DFT results

Calculations on Al5Si in Cmmm, No. 65 with r2SCAN+D3(BJ) yield an atomic volume of 15 Å³ per atom.

Calculations on Na(110) [Im-3m] grown on FeRh(110) [Pm-3m] with r2SCAN+rVV10 yield a work of separation per unit area of 1.47 J/m², a shortest nearest-neighbor distance across the interface of 2.88 Å and a contact potential difference (CPD) of -1.94 eV.

With r2SCAN, we obtain for GaZn2 in I4/mmm, No. 139 an unscreened Drude plasma frequency ħω_p of 9.36 eV, a smallest principal value of unscreened ħω_p of 5.97 eV, an energy of the lowest-lying plasmon of 12.90 eV, a percentage of solar radiation absorbed by an opaque slab of 23 %, a visible light transmittance of a 10 nm film of 7 % and a bandwidth of hyperbolic dispersion of 0.43 eV.

Calculations on Zn5Pd4Rh in P4/mmm, No. 123 with r2SCAN yield a maximum phonon energy of 30 meV.

With r2SCAN, we obtain for Al2GaInSb2As2 in Cm, No. 8 an incompressibility of 66 GPa.

With r2SCAN, we obtain for NbTa2 in I4/mmm, No. 139 a mean Bader effective charge Q_B of Ta of -0.05 e and a mean Bader effective charge Q_B of Nb of 0.10 e.

Calculations on a C substitutional on P in Ca6Sb2AsP in P21/c, No. 14 with HSE06 yield a charge-state transition level (0/+) referenced to the VBM of 0.24 eV, a charge-state transition level (0/+) under the CBM of 1.45 eV, a charge-state transition level (-/0) referenced to the VBM of 0.79 eV and a charge-state transition level (-/0) under the CBM of 0.91 eV.

With PBEsol, we obtain for BaSbO3 in R-3 (-1.5% biaxial strain in the (11-20) plane) a min. optical phonon freq. at Γ (imag. as negative) of 50.05 1/cm.

With r2SCAN+rVV10, we obtain for CrMgCs2S4 in Fddd, No. 70 an average Bader volume of Cs of 39.6 Å³, an average Bader volume of Mg of 6.0 Å³, an average Bader volume of Cr of 10.5 Å³ and an average Bader volume of S of 37.5 Å³.

With r2SCAN and r2SCAN+rVV10, we obtain for SnGaAgTe4 in I-4, No. 82 (remark: signs depend on the cell's orientation) a 41 component of the linear electro-optic tensor r of -8.96 pm/V, a 63 component of the linear electro-optic tensor r of -7.66 pm/V, a 51 component of the linear electro-optic tensor r of 3.69 pm/V and a 13 component of the linear electro-optic tensor r of 2.69 pm/V.

With r2SCAN+rVV10 with HSE06 band edges, we obtain for the SiGe(110) [F-43m]/Pb2O3(100) [P21/c] heterojunction a valence band step from the substrate to the film of 1.29 eV and a conduction band step from the substrate to the film of 0.31 eV.

With r2SCAN+rVV10, we obtain for NbRu(111) [P4/mmm] grown on Y5Si3(10-10) [P63/mcm] a work of separation per unit area of 3.70 J/m², a shortest nearest-neighbor distance across the interface of 2.32 Å and a contact potential difference (CPD) of -0.00197 eV.

With r2SCAN, we obtain for InPtLa in P-62m, No. 189 a bandwidth of hyperbolic dispersion of 0.00 eV and an avg. Im ε_inter for λ from 800 to 2500 nm of 28.

With r2SCAN+U, we obtain for MnLi2Br4 in Cmmm, No. 65 a mean Bader effective charge Q_B of Li of 0.92 e, a mean Bader effective charge Q_B of Mn of 1.35 e and a mean Bader effective charge Q_B of Br of -0.80 e.

Calculations on RuSe2(100) [Pa-3] grown on Si(100) [Fd-3m] with r2SCAN+rVV10 yield a shortest nearest-neighbor distance across the interface of 2.30 Å and an interface dipole potential of -0.319 eV.

With r2SCAN, we obtain for Ga2In4PtLa in P4/mmm, No. 123 a D(E) averaged from about 0.2 eV below to about 0.2 eV above E_F of 0.273 states/eV per atom.

Calculations on ScGe3O6H3 in R3m, No. 160 with GLLB-SC (remark: doubtful) yield a hole eff. mass (directional harmonic avg.) of 5.195 m_0.

With r2SCAN, we obtain for alpha-Bi2Pd a real permittivity ε′ at 633 nm of -8.3 and an imaginary part of the relative permittivity at 633 nm of 28.

Calculations on ZnGeTe2 in I-42d with r2SCANh yield an ε_s of 18.

With PBEsol, we obtain for GaZnPd2Y4 in R-3m, No. 166 a min. optical phonon freq. at Γ (imag. as negative) of 54.60 1/cm.

With r2SCAN, we obtain for InMn2AgS4 in I-42m, No. 121 an incompressibility of 60 GPa.

Calculations on free carriers (electrons) in HfLa2N2Se2 in I4/mmm, No. 139 with HSE06 with spin–orbit coupling yield a Seebeck coefficient (1e+18 cm⁻³ doping, 900 K) of -595 μV K⁻¹, a Seebeck coefficient (1e+19 cm⁻³ doping, 900 K) of -397 μV K⁻¹, a Seebeck coefficient (1e+20 cm⁻³ doping, 900 K) of -206 μV K⁻¹ and a Seebeck coefficient (1e+21 cm⁻³ doping, 900 K) of -82 μV K⁻¹.

Calculations on Al3PtHf3Si2 in P-62m, No. 189 with HSE06 yield a D(E) averaged from about 0.2 eV below to about 0.2 eV above E_F of 0.575 states/eV per atom.

With r2SCAN, we obtain for AuRu(SO4)2 in P-1 an E_hull of 33 meV/atom, an E_coh per atom of 4.25 eV per atom, a D_calc of 4.92 g/cm³ and a formation energy with SOC of -1.044 eV per atom.